First-principles data

monoclinic ordered Sc0.5In0.5N [C2/m]
functional: DFT-LDA
calculated smallest direct gap: 1.395 eV

Cd2La3YO8 [Amm2]
functional: HSE06 hybrid DFT
calculated smallest direct gap: 2.036 eV
median energy of the optical transitions: 8.516 eV